CsRaTaS4 (P21/m, #11) by r2SCAN+rVV10 → field gradient Vzz (Cs) 2.68 ×10²¹ V/m², field gradient's asymmetry (Cs) 0.80, quadrupole coupling size (Cs) 0.222 MHz, highest NQR line (Cs) 0.044 MHz, field gradient Vzz (Ra) -17.7 ×10²¹ V/m², field gradient's asymmetry (Ra) 0.54
Ba2BiSbO6 (C2/m), +1% uniaxial strain along [100] by r2SCAN → lowest optical phonon at the zone centre (negative if imaginary) 13.65 cm⁻¹, mean electronic relative permittivity 4.908, long-wavelength refractive index (mean over directions) 2.215
CaHfPt (P4/nmm, #129) by r2SCAN → mean Bader basin volume (Ca) 16.5 Å³, mean Bader basin volume (Hf) 16.7 Å³, mean Bader basin volume (Pt) 42.2 Å³
Cd3O2F2 (P21/c, #14) by r2SCAN → distance to the next valence band 0.00 eV
SrNi2RhGa4 (R-3m) by r2SCAN → nearest neighbours (Ni–Ga) 2.44 Å, nearest neighbours (Rh–Ga) 2.56 Å, nearest neighbours (Sr–Ga) 3.20 Å
Cd3HgS2Te2 (P3m1, #156) by PET-MAD-S 1.6+D3(BJ) (machine-learned potential) → shear modulus (Hill average) 13.80 GPa, Young's modulus (Hill average) 37.84 GPa, elastic constant C11 68.76 GPa, elastic constant C12 40.37 GPa, elastic constant C13 35.72 GPa, elastic constant C33 79.64 GPa
Gd4Al4O11 (Pm, #6) by r2SCAN → volume 10.8 Å³/atom
Co2FeSnO6 (R3, #146) by r2SCAN+U → electron mass (in the ab plane) 5.7 m_e, electron mass (along c) 16 m_e
Mn2O(SO4) (I41/amd, #141) by r2SCAN+U → largest altermagnetic splitting 0.33 eV, mean altermagnetic splitting 0.061 eV, lead of the best altermagnetic order over the best other 0.1 meV per magnetic atom
LaTh3C4 (Cm) by r2SCAN+rVV10 → density 8.82 g/cm³, cohesive energy 7.10 eV/atom, states at Fermi level 0.47 per eV per atom
rock salt indium monotelluride by BEEF-vdW → bulk modulus 35 GPa; vs experiment: bulk modulus 69.7 GPa (6-coordinate)
dicalcium nitride (Ca2N) (R-3m, #166) by r2SCAN+rVV10 → vibrational free energy (50 K) 47 meV/atom, vibrational free energy (100 K) 45 meV/atom, vibrational free energy (200 K) 34 meV/atom, vibrational free energy (298 K) 13 meV/atom, vibrational free energy (600 K) -91 meV/atom, vibrational free energy (1000 K) -287 meV/atom
LiBiSnS4(110) surface (P4/nnc, #126) by r2SCAN+rVV10 → surface energy 0.29 J/m2
Li2RuNbO6 (P2/c, #13) by r2SCAN → largest atomic moment 1.46 μB, magnetisation 0.00 T, lead of parallel spins over the best other order -85 meV per magnetic atom
tetraarsenic pentasulfide (As4S5) (P21/m, #11), (010) surface plane by r2SCAN+rVV10 → surface energy 0.21 J/m2
InAl5P4As2 (P3m1, #156) by PBEsol+D3(BJ) → mean electron effective mass 0.33 m_e
SrPd3Zn2 (P6/mmm) by r2SCAN → interband ε2 (0.5 eV) 31, interband ε2 (0.75 eV) 11, interband ε2 (1 eV) 9.2, interband ε2 (1.25 eV) 17, interband ε2 (1.5 eV) 24, interband ε2 (2 eV) 17
Pt9Sn2Bi (P4/mmm, #123) by r2SCAN → electrons per atom (filled shells, Pt 5d) 9.1, band centre from the Fermi level (filled shells, Pt 5d) -3.58 eV, electrons per atom (filled shells, Sn 5s) 1.4, band centre from the Fermi level (filled shells, Sn 5s) -8.64 eV, electrons per atom (filled shells, Sn 5p) 2.5, band centre from the Fermi level (filled shells, Sn 5p) -5.71 eV
SrAuIn (P-62m) by r2SCAN → plasma frequency 4.26 eV, rms Fermi velocity 6.00 ×10⁵ m/s, resistivity times mean free path 17.9 ×10⁻¹⁶ Ω m², lowest plasma frequency 3.97 eV, highest plasma frequency 4.78 eV, resistivity times mean free path along best axis 13.5 ×10⁻¹⁶ Ω m²
hexagonal praseodymium hydroxide by r2SCAN → vibrational free energy (50 K) 159 meV/atom, vibrational free energy (100 K) 158 meV/atom, vibrational free energy (200 K) 150 meV/atom, vibrational free energy (298 K) 137 meV/atom, vibrational free energy (600 K) 64 meV/atom, vibrational free energy (1000 K) -79 meV/atom
ScPdAl4 (Cmcm) by r2SCAN → mean Bader charge (Sc) 1.48 e, mean Bader charge (Pd) -3.72 e, mean Bader charge (Al) 0.56 e
La2Si2O7 glass, Gd_La, mean across sites by r2SCAN (remark: the same calculation in HSE06 failed its lab check; a learned potential made the glass) → transition level above valence band (+1/0) 0.27 eV, transition level above valence band (0/-1) 4.32 eV
FeCuO3 (R-3, #148) by PET-OMat-S (machine-learned potential) (remark: without LO-TO splitting) → highest zone-center phonon frequency 552 cm-1
Zr2Pd3NiAl2(11-20) surface (P3m1, #156), film thickness 8.4 Å by r2SCAN → work function 4.31 eV
Ge2Sb4STe7 (Cm, #8), neutral v_Te (site 2 of 7), 42-atom supercell by HSE12s → calculated gap between filled and empty levels 0.000 eV
Cr2Rh (Fd-3m, #227) by WC → density of states within about 0.4 eV of the Fermi level 0.892 states/eV per atom
SrGa2SnO6 (R-3, #148) by r2SCAN → vibrational free energy (50 K) 65 meV/atom, vibrational free energy (100 K) 64 meV/atom, vibrational free energy (200 K) 55 meV/atom, vibrational free energy (298 K) 38 meV/atom, vibrational free energy (600 K) -48 meV/atom, vibrational free energy (1000 K) -218 meV/atom
VW2B4 (Immm, #71) by r2SCAN → largest atomic moment 0.46 μB, magnetisation 0.00 T, size of the spin polarisation at Fermi level 0.00 %, lead of parallel spins over the best other order -9 meV per magnetic atom
Ti7WN8 (Fm-3m) by PBEsol+DMFT at 600 K with a fixed double counting, paramagnetic → paramagnet's gap by DMFT 0.0 eV, mass enhancement by DMFT 1.17, electronic heat capacity coefficient γ by DMFT, per formula unit 20.8 mJ/(mol K²), largest instantaneous local moment along one axis by DMFT 1.46 μB, paramagnet's largest lasting local moment along one axis by DMFT 0.10 μB
Mg3Sc2Os (P4/mmm, #123) by HSE06 → lowest optical phonon at the zone centre (negative if imaginary) 90.40 cm⁻¹
Sc2CrCo3 (P63/mmc, #194) by r2SCAN → interband ε2 (3 eV) 15, interband ε2 (5 eV) 7.8
MgSiAsP (Cc, #9), C_P by r2SCAN with HSE06 band edges → transition level above valence band (0/-1) 0.05 eV, transition level below conduction band (0/-1) 1.82 eV